compound  space group  theory  remark  result
H<sub>7</sub>O<sub>9</sub>P<sub>3</sub>Rb<sub>2</sub>  P-1  r²SCAN  -  elastic stiffness C44 8.1 GPa; elastic stiffness C55 8.9 GPa; elastic stiffness C66 4.2 GPa; elastic stiffness C14 -1.0 GPa; elastic stiffness C15 -1.9 GPa; elastic stiffness C16 1.3 GPa
La2SnBi  Cmcm  r2SCAN+rVV10  -  elastic stiffness C44 14.7 GPa; elastic stiffness C55 64.4 GPa; elastic stiffness C66 21.8 GPa
inverse spinel Ga<sub>2</sub>MgO<sub>4</sub>  Imma  r²SCAN  -  elastic stiffness C11 340 GPa; elastic stiffness C12 89.4 GPa; elastic stiffness C13 150 GPa; elastic stiffness C22 357 GPa; elastic stiffness C23 150 GPa; elastic stiffness C33 294 GPa
As<sub>4</sub>Ba<sub>2</sub>In<sub>2</sub>Mg  C2/m  r2SCAN+rVV10  -  elastic stiffness C44 20.2 GPa; elastic stiffness C55 22.1 GPa; elastic stiffness C66 21.3 GPa; elastic stiffness C15 -2.5 GPa; elastic stiffness C25 2.6 GPa; elastic stiffness C35 2.7 GPa
hexagonal La<sub>2</sub>O<sub>2</sub>S  P-3m1  r²SCAN  -  elastic stiffness C11 169 GPa; elastic stiffness C12 76.6 GPa; elastic stiffness C13 71.1 GPa; elastic stiffness C33 165 GPa; elastic stiffness C44 62.8 GPa; elastic stiffness C14 -2.7 GPa
La2RhIr3P4  P-4m2  r²SCAN  -  elastic stiffness C11 264 GPa; elastic stiffness C12 110 GPa; elastic stiffness C13 136 GPa; elastic stiffness C33 282 GPa; elastic stiffness C44 93.6 GPa
FeMg<sub>2</sub>O<sub>6</sub>Pt  R3  r2SCAN+U  -  elastic stiffness C11 292 GPa; elastic stiffness C12 131 GPa; elastic stiffness C13 109 GPa; elastic stiffness C33 240 GPa; elastic stiffness C44 76.6 GPa; elastic stiffness C14 5.1 GPa
Au<sub>2</sub>La<sub>5</sub>N<sub>2</sub>  Ima2  r2SCAN+rVV10  -  elastic stiffness C11 93.4 GPa; elastic stiffness C12 64.3 GPa; elastic stiffness C13 56.6 GPa; elastic stiffness C22 99.7 GPa; elastic stiffness C23 53.7 GPa; elastic stiffness C33 96.8 GPa
wolframite-type InVO4  P2/c  r²SCAN  elastically unstable  elastic stiffness C44 49.7 GPa; elastic stiffness C55 89.9 GPa; elastic stiffness C66 1.0 GPa; elastic stiffness C15 -1.3 GPa; elastic stiffness C25 -36.0 GPa; elastic stiffness C35 5.2 GPa
As<sub>2</sub>CrCuSr  I-4m2  r²SCAN  -  elastic stiffness C11 118 GPa; elastic stiffness C12 30.0 GPa; elastic stiffness C13 46.8 GPa; elastic stiffness C33 76.4 GPa; elastic stiffness C44 21.8 GPa; elastic stiffness C66 28.6 GPa
Ag<sub>3</sub>CaLa<sub>2</sub>  P4/mmm  r²SCAN  -  elastic stiffness C11 61.4 GPa; elastic stiffness C12 37.1 GPa; elastic stiffness C13 39.2 GPa; elastic stiffness C33 69.9 GPa; elastic stiffness C44 21.8 GPa; elastic stiffness C66 24.4 GPa
MoO<sub>6</sub>Sc<sub>2</sub>V  R3  r2SCAN+U and HSE06  -  elastic stiffness C11 319 GPa; elastic stiffness C12 171 GPa; elastic stiffness C13 145 GPa; elastic stiffness C33 267 GPa; elastic stiffness C44 72.3 GPa; elastic stiffness C14 0.1 GPa
CsI<sub>2</sub>K<sub>2</sub>ORb  I4mm  r2SCAN+rVV10  -  elastic stiffness C11 32.0 GPa; elastic stiffness C12 12.7 GPa; elastic stiffness C13 5.9 GPa; elastic stiffness C33 30.2 GPa; elastic stiffness C44 1.0 GPa; elastic stiffness C66 15.5 GPa
Ti2VGa3  Immm  r²SCAN  -  elastic stiffness C44 59.4 GPa; elastic stiffness C55 29.9 GPa; elastic stiffness C66 143 GPa
Au<sub>4</sub>Ba<sub>3</sub>In<sub>4</sub>  Immm  r²SCAN  -  elastic stiffness C11 88.5 GPa; elastic stiffness C12 49.2 GPa; elastic stiffness C13 33.2 GPa; elastic stiffness C22 69.7 GPa; elastic stiffness C23 32.2 GPa; elastic stiffness C33 73.3 GPa
TiNbS4  P2/m  r2SCAN+rVV10  -  elastic stiffness C11 162 GPa; elastic stiffness C12 33.1 GPa; elastic stiffness C13 10.5 GPa; elastic stiffness C22 165 GPa; elastic stiffness C23 11.2 GPa; elastic stiffness C33 44.7 GPa
CdMg<sub>30</sub>O<sub>32</sub>Zn  P4/mmm  r²SCAN  -  elastic stiffness C11 302 GPa; elastic stiffness C12 99.1 GPa; elastic stiffness C13 98.9 GPa; elastic stiffness C33 301 GPa; elastic stiffness C44 147 GPa; elastic stiffness C66 148 GPa
Zr2NbPt  Ama2  r²SCAN  -  elastic stiffness C11 283 GPa; elastic stiffness C12 93.4 GPa; elastic stiffness C13 95.5 GPa; elastic stiffness C22 250 GPa; elastic stiffness C23 155 GPa; elastic stiffness C33 249 GPa
Ca<sub>2</sub>MgO<sub>6</sub>W  C2/m  r²SCAN  -  elastic stiffness C11 271 GPa; elastic stiffness C12 77.5 GPa; elastic stiffness C13 103 GPa; elastic stiffness C22 267 GPa; elastic stiffness C23 89.0 GPa; elastic stiffness C33 276 GPa
Au<sub>12</sub>Ca  I4/mmm  r²SCAN  -  elastic stiffness C11 174 GPa; elastic stiffness C12 107 GPa; elastic stiffness C13 114 GPa; elastic stiffness C33 123 GPa; elastic stiffness C44 25.6 GPa; elastic stiffness C66 11.2 GPa
C<sub>10</sub>H<sub>14</sub>Br<sub>2</sub>ClN  P-1  r2SCAN+rVV10  -  elastic stiffness C44 8.3 GPa; elastic stiffness C55 8.1 GPa; elastic stiffness C66 7.2 GPa; elastic stiffness C14 1.7 GPa; elastic stiffness C15 -0.4 GPa; elastic stiffness C16 0.2 GPa
(NH<sub>4</sub>)<sub>2</sub>Cu<sub>2</sub>P<sub>6</sub>O<sub>18</sub>·8H<sub>2</sub>O  P-1  r2SCAN+rVV10  -  elastic stiffness C24 2.8 GPa; elastic stiffness C25 2.2 GPa; elastic stiffness C26 -3.5 GPa; elastic stiffness C34 10.0 GPa; elastic stiffness C35 8.8 GPa; elastic stiffness C36 5.1 GPa
AgCa<sub>2</sub>Ge<sub>3</sub>Pt<sub>4</sub>  P-4m2  r²SCAN  elastically unstable  elastic stiffness C11 128 GPa; elastic stiffness C12 83.2 GPa; elastic stiffness C13 118 GPa; elastic stiffness C33 178 GPa; elastic stiffness C44 24.0 GPa; elastic stiffness C66 -15.8 GPa
CuGe<sub>4</sub>La<sub>2</sub>Ni  Amm2  r²SCAN  -  elastic stiffness C11 158 GPa; elastic stiffness C12 57.4 GPa; elastic stiffness C13 74.4 GPa; elastic stiffness C22 140 GPa; elastic stiffness C23 66.1 GPa; elastic stiffness C33 166 GPa